Simulation summary

amorphous (La2O3)0.439(HfO2)0.561 by r2SCAN+rVV10 (remark: a learned potential made the glass) => high-frequency dielectric constant ε_∞ 4.26, static dielectric constant 24.4